[r2SCAN + spin-orbit coupling] monoclinic Ba₂GeTe₂S₂ in P2₁/m, hole transport (remark: The undoped crystal's own electrons and holes change the coefficient by 10 μV/K or more up to 10¹⁸ per cm³ at 900 K, and the second set's often at heavier doping and lower temperature too. Those values hang on the gap, and on giving electrons and holes the same relaxation time. r2SCAN usually makes a gap too narrow. HSE06 gives these bands a gap of 1.49 eV): largest ratio of power factor to scattering time at 300 K = 3.4 ×10¹⁰ W/(m K² s), largest ratio of power factor to scattering time at 600 K = 8.9 ×10¹⁰ W/(m K² s), largest ratio of power factor to scattering time at 900 K = 14 ×10¹⁰ W/(m K² s)
[r2SCAN + spin-orbit coupling] orthorhombic GaSbS₃ in Pnma, hole transport: largest ratio of power factor to scattering time at 300 K = 22 ×10¹⁰ W/(m K² s), largest ratio of power factor to scattering time at 600 K = 33 ×10¹⁰ W/(m K² s), largest ratio of power factor to scattering time at 900 K = 38 ×10¹⁰ W/(m K² s)
[HSE06 + spin-orbit coupling] monoclinic Ca₂ZnAsN in P2₁/m, hole transport: largest ratio of power factor to scattering time at 300 K = 6.1 ×10¹⁰ W/(m K² s), largest ratio of power factor to scattering time at 600 K = 20 ×10¹⁰ W/(m K² s), largest ratio of power factor to scattering time at 900 K = 35 ×10¹⁰ W/(m K² s)
[HSE06 + spin-orbit coupling] Li2BaMg2Si2 in R-3m, electrons: largest ratio of power factor to scattering time at 300 K = 10 ×10¹⁰ W/(m K² s), largest ratio of power factor to scattering time at 600 K = 25 ×10¹⁰ W/(m K² s), largest ratio of power factor to scattering time at 900 K = 42 ×10¹⁰ W/(m K² s)